First-principles data

With DFT-r2SCAN, we obtain for K2La2O(BO3)2 (P21/c) an effective mass of electrons of 1.30 m₀.
With r2SCAN+U, we obtain for LiPdCrO4 (Imma) a hole mass along the a-axis of 1.9 m₀ and a hole effective mass along b of 4.3 m₀.